r2SCAN gives tetragonal RbLiHgSe₂ (I4̄m2, No. 119) a B_0 of 24 GPa.

r2SCAN predicts that Ti2RuIn (P4/mmm) has an imaginary dielectric function ε_2 (interband only) at 3 eV of 18 and an imaginary dielectric function ε_2 (interband only) at 5 eV of 16.